DFT results

1. MoPt in No. 129: MS-PBEl unit-cell volume (Z = 2) 60.72 Å³